We ran r²SCAN+rVV10 on Ga5AsN6 [Cmc21] and found that its total magnetic moment per formula unit is 0.00 μB. We ran r²SCAN on Ti₅CO₂N₂ [R-3m] (remark: the magnetic order is undecided) and found that its magnetic moment is 0.00 μB per formula unit.